Ca2(CN2)F2 in P-3m1 by BSE on r2SCAN → C K-edge linear dichroism 20.90 Mb, Bethe-Salpeter exciton binding energy Eb of the first C 1s absorption peak 3.7 eV